Computed values

Ge2 Mg1 Se2 Te1 (P3̄m1) / r2SCAN+rVV10 / magnetic moment per formula unit 0.00 μB
Bi₂NiMnO₆ (bismuth nickel manganese oxide) (P2₁/c) / r2SCAN+U / total magnetic moment per formula unit 5.0 μB
Mg5Ni6Al (Immm) / DFT-r2SCAN / magnetic moment per formula unit 1.60 μB
Mg₂Si (dimagnesium silicide) (P6₂22) / DFT-PBE / net magnetic moment 0.00 μB/formula unit
Sr-Au-In compound SrAu₁₁In (C2/m) / DFT-r2SCAN / net moment 0.00 μB/formula unit
yttrium thorium tin selenide (Y₂Th₄SnSe₁₂) (P1̄) / r2SCAN+rVV10 / total spin moment per formula unit 0.00 μB
lithium iron chromium oxide (LiFeCr₂O₈) (P4̄) / PBE0 / total magnetic moment 0.00 μB/formula unit
manganese sulfide (MnS₃) (C2/m) / DFT-PBE / total magnetic moment 2.0 μB/formula unit